Calculated properties

At the r²SCAN level, rhombohedral Ge4TeSe3 in No. 160 (remark: doubtful: it includes the strain energy of another functional's geometry) shows an energy of mixing from GeTe and GeSe in the R3m structure of 16.36 meV/atom.